1. BaAg$_2$In in R$\bar{3}$m: r²SCAN CIELAB lightness L* 82, CIE 1976 a* coordinate -7, b* value 23, C* (CIELAB color) 24
2. AgAu$_2$ in I4$_1$/amd: r²SCAN CIELAB lightness L* 91, CIE 1976 a* coordinate 2, b* value 37, C* (CIELAB color) 37
3. TaCo$_4$Ir in F$\bar{4}$3m: r²SCAN CIELAB lightness L* 79, CIE 1976 a* coordinate -2, b* value -1, C* (CIELAB color) 2
4. sodium nitride (Na$_3$N) in Pnma: r²SCAN CIELAB lightness L* 60, CIE 1976 a* coordinate 0.00, b* value -6, C* (CIELAB color) 6
5. SrNi$_4$As$_2$ in Cmmm: r²SCAN CIELAB lightness L* 79, CIE 1976 a* coordinate -3, b* value 10, C* (CIELAB color) 11
6. Y$_3$ScSb$_4$ in Cmmm: r²SCAN+rVV10 CIELAB lightness L* 70, CIE 1976 a* coordinate 1, b* value 1, C* (CIELAB color) 1
7. Ti4Ga3 in P6/mmm: r²SCAN CIELAB lightness L* 78, CIE 1976 a* coordinate 2, b* value 2, C* (CIELAB color) 3
8. NdNiGe$_2$ in Cmcm: r²SCAN CIELAB lightness L* 74, CIE 1976 a* coordinate 1, b* value 0.00, C* (CIELAB color) 1
9. CaAu$_4$Al in Cmcm: r²SCAN CIELAB lightness L* 91, CIE 1976 a* coordinate -1, b* value 4, C* (CIELAB color) 5
10. Sr2Pd4CuSi3 in P-4m2: r²SCAN CIELAB lightness L* 80, CIE 1976 a* coordinate 2, b* value 13, C* (CIELAB color) 13
11. VFe4Pt in F-43m: r²SCAN CIELAB lightness L* 81, CIE 1976 a* coordinate -1, b* value 1, C* (CIELAB color) 2
12. Pd2CuIn in I4/mmm: r²SCAN CIELAB lightness L* 80, CIE 1976 a* coordinate -1, b* value 4, C* (CIELAB color) 4